Calculated properties

Cl<sub>6</sub>Cs<sub>2</sub>CuHg [No. 139] was studied in r2SCAN+rVV10 shifted to the HSE06 gap, where its n<sub>⊥c</sub> (λ = 589 nm) equals 2.21 and its index of refraction for c-polarized light (589 nm) equals 2.01.
AuCs<sub>2</sub>NbS<sub>4</sub> [No. 70] was studied in r2SCAN+rVV10 shifted to the HSE06 gap, where its refractive index n along [100] at λ = 589 nm equals 2.56, its b-axis refractive index at 589 nm equals 2.40 and its index of refraction for c-polarized light (589 nm) equals 2.35.
O<sub>3</sub>PtSr [No. 63] was studied in r2SCAN shifted to the HSE06 gap, where its refractive index n along [100] at λ = 589 nm equals 2.58, its b-axis refractive index at 589 nm equals 2.32 and its index of refraction for c-polarized light (589 nm) equals 2.68.
BrH phase III was studied in r2SCAN+rVV10 shifted to the HSE06 gap, where its refractive index n along [100] at λ = 589 nm equals 1.59, its b-axis refractive index at 589 nm equals 1.81 and its index of refraction for c-polarized light (589 nm) equals 1.81.